Calculated properties

Cd2Sn2As3P (C2) by r2SCAN+rVV10 -> one-dimensional r.m.s. amplitude of vibration of cadmium atoms at 298 K 0.133 angstrom, one-dimensional r.m.s. amplitude of vibration of tin atoms at 298 K 0.105 angstrom, one-dimensional r.m.s. amplitude of vibration of arsenic atoms at 298 K 0.109 angstrom, one-dimensional r.m.s. amplitude of vibration of phosphorus atoms at 298 K 0.107 angstrom
amorphous hafnium lanthanum scandium oxide (La/(Hf+La+Sc) = 0.1, Sc/(Hf+La+Sc) = 0.07) by r2SCAN+rVV10 (remark: a learned potential made the glass) -> mass density (ρ) 8.734 g/cm^3, tensile modulus 139.326 GPa, average cation coordination number 6.435, mean bond distance 2.150 angstrom, energy of formation -3.749 eV/atom
Pm-3m Cu3Au(100) on P-3c1 Mg4Ta2O9(0001), fit 2 by r2SCAN+rVV10 (remark: this method failed a lab check: work of separation) -> interface separation energy 0.973 J/m²
Ca2BiNbO6 (Cmc21) by r²SCAN -> bulk modulus B 61 GPa
Ti2Ni2InSb (I-42d) by HSE -> theoretical lowest direct bandgap 0.60 eV
BaCuTaS4 (P21/m) by r2SCAN+rVV10 shifted to the HSE06 gap -> theoretical excess of the optical onset over the energy gap 0.55 eV, energy at which direct absorption first reaches 10 per micrometre 3.18 eV, direct contribution to the absorption coefficient at 589 nm 0.00 per μm, ideal solar cell efficiency for a 0.5 μm thick absorber with direct absorption only 7.5 %
L12 Pt3Pd by PBEsol+DMFT -> long-time d-shell moment in the paramagnet (maximum over sites) 0.108 μ_B, largest unscreened (instantaneous) d-shell local moment 0.794 μ_B, quasiparticle mass enhancement 1.055
CsMnS2 (C2/m) by r2SCAN+rVV10 shifted to the HSE06 gap -> n (λ = 589 nm, E at 31° to a) 2.08, principal index of refraction at λ = 589 nm with vibration direction 55° from c 2.27, index of refraction along b at a wavelength of 589 nm 2.37
amorphous LaO (atomic ratio La:O = 40:60), Ga substitutional on La, site-averaged by r²SCAN (remark: the same calculation in HSE06 failed its lab check; a learned potential made the glass) -> (1+/0) level relative to the valence band maximum 0.24 eV, (0/1-) level relative to the valence band maximum 3.34 eV, (1-/2-) level relative to the valence band maximum 2.27 eV, (0/2-) level relative to the valence band maximum 2.81 eV
La2Pt9Zn (Cmmm) by r²SCAN -> per-atom electron population of the occupied Zn(3d) states 10, zinc 3d band centre (filled states only, Fermi level at zero) -7.16 eV
Zn2SiGeP2Sb2 (P1), 1 + 1 superlattice by GLLB-SC (remark: doubtful) -> conduction-band effective mass 0.16 mₑ
LaWBO6 (P21) by r2SCAN+U -> bulk modulus B 113 GPa